At the r2SCAN level, Ar2NaIF6 in Fm-3m, No. 225 shows a G of 7.5 GPa and an elastic modulus (E) of 20 GPa.